{"formula": "Al2ZrO5", "sg": "Cmcm", "xc": "PBEsol", "cell volume [Å³]": 356.3, "number of atoms in the cell": 32, "volume per atom [Å³]": 11.13}
{"formula": "Ti5Ir", "sg": "P4/mmm, tetragonal", "xc": "PET-OMAD-S (machine-learned potential)", "cell volume (6 atoms) [Å³]": 94.93}
{"formula": "CsCdSb", "sg": "P2_13, cubic", "xc": "r2SCAN", "cell volume (12 atoms) [Å³]": 483.0, "volume per atom [Å³]": 40.25}
{"formula": "UAu2Al2", "sg": "Cmme, orthorhombic", "xc": "LDA", "remark": "not the ground state", "cell volume (Z = 4) [Å³]": 371.8, "volume per atom [Å³]": 18.59}
{"formula": "Y2TiSnO6", "sg": "P21/m", "xc": "r²SCAN+rVV10", "cell volume [Å³]": 844.8, "number of formula units Z": 6, "volume per atom [Å³]": 14.08}
{"formula": "NaAgCl2", "sg": "P3m1, trigonal", "xc": "PBE+SOC", "cell volume (4 atoms) [Å³]": 115.6, "volume per atom [Å³]": 28.90}
{"formula": "RaIrPdSe6", "sg": "P-6m2", "xc": "r2SCAN", "remark": "doubtful: the cell's symmetry or starting geometry may have kept it from a lower structure", "cell volume [Å³]": 250.7, "number of atoms in the cell": 9}
{"formula": "YAgBi2", "sg": "P4/nmm, tetragonal", "xc": "r2SCAN", "cell volume (Z = 2) [Å³]": 211.4, "volume per atom [Å³]": 26.43}